- MgMn$_{3}$Te$_{4}$ (No. 115): r2SCAN+rVV10 and PBEsol+U (remark: signs depend on the cell's orientation) piezoelectric strain coefficient d$_{15}$ -5.1 pC/N, piezoelectric strain coefficient d$_{31}$ -1.1 pC/N
- Cs2Al2Se3S (Pm): PBEsol transverse elastic wave velocity in the polycrystal 1.260 km s⁻¹, θ$_{D}$^el 127.1 K
- TaN (No. 189), pressurized to 4 GPa: r2SCAN a-axis length 5.179 Å, unit-cell edge length c 2.899 Å, calculated density 14.42 g/cm³, average nearest-neighbor distance 2.075 Å, min. Ta–1NN distance 2.034 Å, maximum distance from Ta to its first-shell neighbors 2.155 Å [experimental value: TaN (hexagonal, P-62m) at ambient pressure: density = 14.1 g/cm³ (directly measured, not X-ray density); TaN (ε, hexagonal, P-62m) at ambient pressure: a = 5.191, c = 2.906 Å]
- K$_{2}$Au$_{2}$P$_{2}$Se$_{6}$ (No. 12): r2SCAN+SOC (remark: The undoped crystal's own electrons and holes change the coefficient by 10 μV/K or more up to 10¹⁸ per cm³ at 900 K, and the second set's often at heavier doping and lower temperature too. Those values hang on the gap, and on giving electrons and holes the same relaxation time. r2SCAN usually makes a gap too narrow. HSE06 gives these bands a gap of 1.74 eV) intrinsic Seebeck coefficient at 600 K with DOS scattering -954 μV K⁻¹, intrinsic Seebeck coefficient at 900 K with DOS scattering -642 μV K⁻¹
- InRh3Te5 (P2/m): r2SCAN plasma frequency 2.13 eV, √⟨v_F²⟩ 3.16 ×10⁵ m/s, ρλ 37.1 ×10⁻¹⁶ Ω m², smallest principal plasma frequency 1.26 eV, ω$_{p}$,max 2.96 eV, ρλ along the most favorable axis 21.3 ×10⁻¹⁶ Ω m²
- Sc$_{2}$BiSb (No. 166), spin-orbit: if heavy: the bands' velocities (r2SCAN, with PBEsol's spin-orbit correction) r2SCAN plasma energy including any spin-orbit correction 2.46 eV
- KZnAs (No. 194): AFQMC on cohesion (against r2SCAN+rVV10) AFQMC correction to the cohesive energy -0.20 eV/atom
- a-Zn$_{0.65}$In$_{0.3}$Ga$_{0.05}$O$_{1.18}$: r2SCAN+rVV10 (remark: a learned potential made the glass) harmonic vibrational heat capacity per unit mass at 100 K 0.208 J/g·K, harmonic vibrational heat capacity per unit mass at 150 K 0.295 J/g·K, harmonic vibrational heat capacity per unit mass at 200 K 0.360 J/g·K, harmonic vibrational heat capacity per unit mass at 250 K 0.406 J/g·K, harmonic vibrational heat capacity per unit mass at room temperature 0.439 J/g·K, harmonic vibrational heat capacity per unit mass at 400 K 0.479 J/g·K
- Ti$_{2}$CuGa$_{3}$ (No. 8): r2SCAN average interband contribution to Im(ε) in the 800–2500 nm range 34
- C$_{13}$H$_{12}$N$_{4}$O$_{2}$ (No. 11): r2SCAN+rVV10 energy offset between the first and second valence bands 0.20 eV
- BaAsS$_{3}$ (No. 14), electron transport: r2SCAN+SOC Seebeck coefficient S at T = 600 K and doping concentration 1e+18 cm⁻³ -749 μV K⁻¹, Seebeck coefficient S at T = 600 K and doping concentration 1e+19 cm⁻³ -550 μV K⁻¹, Seebeck coefficient S at T = 600 K and doping concentration 1e+20 cm⁻³ -352 μV K⁻¹, Seebeck coefficient S at T = 600 K and doping concentration 1e+21 cm⁻³ -152 μV K⁻¹
- Ba2Mn2S5 (P4/mmm): r2SCAN (remark: metallic, and in good metals electrons carry most of the heat) B/G 2.90, v$_{l}$ 4.34 km s⁻¹, transverse sound velocity 2.11 km s⁻¹, mean sound velocity v$_{m}$ 2.37 km s⁻¹, Θ$_{D}$ 244 K, κ$_{L}$,min 0.57 W/m-K